BaMnP2S8 (P-3, #147) | DFT-r2SCAN | EFG V_zz (Ba) 1.63 ×10²¹ V/m² | (V_xx − V_yy)/V_zz at the Ba site 0.00 | Ba NQCC (absolute value) 9.32 MHz | frequency of the uppermost Ba NQR line 4.66 MHz | EFG V_zz (Mn) -0.72 ×10²¹ V/m² | (V_xx − V_yy)/V_zz at the Mn site 0.00
Nb3O2Te4 (C2/m, #12) | r2SCAN+rVV10 (remark: the magnetic order is undecided) | net spin moment 0.00 Bohr magnetons per atom
La3W2N6 (I4/mmm) | DFT-PBEsol | calculated E_gap 0.00 eV
ZrMo4VN6 (R3) | vdW-DF2 | average volume per atom 10.9 A^3/atom
BaCuScSe3 (Cmcm) | DFT-r2SCAN | energy above the convex hull 0.0 meV atom⁻¹ | cohesion energy 4.66 eV/atom | calculated density 5.53 g cm⁻³
Sr2GaSiP (P2_1/m, #11), for T = 300 K | r2SCAN+rVV10 | median mean free path (MFP) of heat-conducting phonons 25 nm | median speed of heat-carrying phonons 2.2 km/s | median heat-carrier lifetime 11 ps
Cs2LiCdSb2 (Ibam, #72) | r2SCAN+rVV10 | magnetisation μ_0M 0.025 T | spin polarisation at the Fermi level -6 %
Na2Pu2TiSe6 (C2/m, #12) | r2SCAN+rVV10 | Fermi-level density of states 0.037 per eV per atom
C5H12CuIN2S (P-1, #2), n-type conduction | HSE06 + spin-orbit coupling | (S²σ/τ)_max at room temperature 6.5 ×10¹⁰ W/(m K² s) | (S²σ/τ)_max at T = 600 K 11 ×10¹⁰ W/(m K² s) | (S²σ/τ)_max at T = 900 K 13 ×10¹⁰ W/(m K² s)
YCuSb2 (P4/nmm) | DFT-r2SCAN | average Bader volume of Y 16.4 Å^3 | average Bader volume of Cu 15.1 Å^3 | average Bader volume of Sb 30.0 Å^3
Mg3CoO4 (Pm-3m, #221) | r2SCAN+U | shear modulus 120 GPa | tensile modulus 293 GPa
CrTiWO6 (P4_2nm, #102) | DFT-HSE06 | magnitude of the largest Cr magnetic moment within atomic spheres 2.48 μ_B | magnitude of the largest W magnetic moment within atomic spheres 0.43 μ_B
NiRhPtGa (I-4m2, #119) | DFT-r2SCAN | absolute value of the spin moment μ_S at the Ni site (SOC included) 0.99 μ_B | absolute value of the spin moment μ_S at the Rh site (SOC included) 0.41 μ_B | absolute value of the spin moment μ_S at the Pt site (SOC included) 0.17 μ_B | net μ_spin (SOC) 1.48 μB per formula unit
Cu2HgSnSe4 (Pmn21) | r2SCAN + spin-orbit coupling (remark: The undoped crystal's own electrons and holes change the coefficient by 10 μV/K or more up to 10¹⁹ per cm³ at 300 K, up to 10²⁰ at 600 K and up to 10²⁰ at 900 K, and the second set's often at heavier doping and lower temperature too. Those values, of which some even have their sign reversed, hang on the gap, and on giving electrons and holes the same relaxation time. r2SCAN can close a real gap) | intrinsic c-axis thermopower at room temperature -88 uV/K | intrinsic c-axis thermopower at 600 K -76 uV/K | intrinsic c-axis thermopower at 900 K -60 uV/K
SbCl2F5 (P-1, #2) | r2SCAN+rVV10 | C45 -3.1 GPa | C46 1.4 GPa | C56 0.6 GPa
FeAu3O6 (C2/m), at 600 K | r2SCAN+U | lattice thermal conductivity (k_L) 7.7 W/(m·K) | isotope-pure lattice thermal conductivity (LTC) 7.7 W/(m·K) | κ_ph with boundary scattering for 100 nm grains 5.7 W/(m·K) | lattice contribution to the thermal diffusivity 2.6 mm²/s | constant-volume volumetric heat capacity ρc_v 2.95 MJ/(m³ K) | specific-heat-weighted anharmonic phonon linewidth in percent of frequency 2.4